Computed values

## copper(I) dicyanamide [Cmcm, #63]
HSE results
calculated band gap: 3.40 eV

## ZnSe [C222]
mBJ results
optical transition energy (median): 5.681 eV

## RbCl [Pm-3m]
r²SCAN+rVV10 results
conduction-band density-of-states effective mass: 0.37 m_e
effective density of states in the conduction band at 300 K: 5.7e+18 per cm³
CB1–CB2 separation: 0.77 eV
hole effective mass mh*: 1.8 m_e
hole DOS mass mdh: 5.8 m_e
effective valence band density of states (300 K): 3.5e+20 per cm³

## Y4Ni2AlGe4 [C2/m, #12]
r²SCAN results
450 nm reflectance: 48 %
550 nm reflectance: 50 %
633 nm reflectance: 52 %
650 nm reflectance: 51 %

## Lu3MgZrN5 [Cm, #8]
r²SCAN results
incompressibility: 184 GPa

## ScZrNi2 [Fm-3m, #225]
SevenNet-l3i5 (machine-learned potential) results
lowest optical-branch frequency at the BZ center (negative for an imaginary mode): 19.46 cm-1

## ScIn2Ga2N5 [Cm]
r²SCAN results
GH: 65.15 GPa
isotropic Young's modulus in the Voigt–Reuss–Hill (VRH) scheme: 172.0 GPa
ν_VRH: 0.320
isotropic aggregate VP: 6.446 km s⁻¹
vt (polycrystal): 3.315 km s⁻¹
θD from the mean sound velocity: 463.5 K

## InOBr/HfS2 heterobilayer
HSE06 with r²SCAN's spin-orbit shift results
calculated band gap of HfS2: 2.01 eV
calculated band gap of InOBr: 3.65 eV

## Ba2TiSi2O8 [P4bm, #100], hydrogen interstitial, Δμ at the growth limit of lowest defect ΔHf
r²SCAN with HSE06 band edges results
E_form (EF at midgap): 0.55 eV

## TlIn2PaBr8 [P2/m, #10]
r²SCAN+rVV10 results
hole band mass in a direction inclined at 4° to [001]: 0.94 m_e
hole mass along the b-axis: 1.8 m_e
hole effective mass at 4° from the a* axis: 2.2 m_e

## CsYSnI6 [P312, #149]
r²SCAN+rVV10 results
V/N: 49.3 Å3/atom

## Ba7Ca2Mn5O20 [R-3m]
r²SCAN+U results
Bader volume averaged over Ba sites: 23.3 Å3
Bader volume averaged over Ca sites: 11.1 Å3
Bader volume averaged over Mn sites: 7.0 Å3
Bader volume averaged over O sites: 14.2 Å3

## LaNi2Cu2 [I4/mmm, #139]
r²SCAN results
absorptive part of the interband relative permittivity at 0.5 eV: 53
absorptive part of the interband relative permittivity at 0.75 eV: 39
absorptive part of the interband relative permittivity at 1 eV: 30
absorptive part of the interband relative permittivity at 1.25 eV: 29
absorptive part of the interband relative permittivity at 1.5 eV: 26
absorptive part of the interband relative permittivity at 2 eV: 22

## ordered Sc3Ga0.5Al0.5 [P4/mmm, #123]
r²SCAN results
remark: metallic, and in good metals electrons carry most of the heat
Pugh's ratio B/G: 1.46
longitudinal speed of sound: 5.96 km s⁻¹
shear-wave speed cs: 3.57 km s⁻¹
average elastic wave velocity vm: 3.95 km s⁻¹
Debye temperature: 423 K
κ_min: 0.94 W m-1 K-1

## Nd2Mn3Sb4S12(001) surface [P-1, #2], Sb-terminated, with S beneath and, on the other side, Mn-terminated, with S beneath
r²SCAN results
mean surface energy γ: 0.38 J/m2
empty surface state depth below EC: 0.76 eV
tensile surface stress averaged over both faces and all in-plane directions: 0.0 N/m

## MgNiSnO4 [Imma]
r²SCAN+U results
phonon cut-off frequency ν_max: 687 cm-1
highest zone-center longitudinal optical phonon frequency: 687 cm-1
⟨ωph⟩: 372 cm-1
first-moment Debye temperature: 714 K
maximum phonon gap: 0 cm-1
zero-point energy: 69.2 meV per atom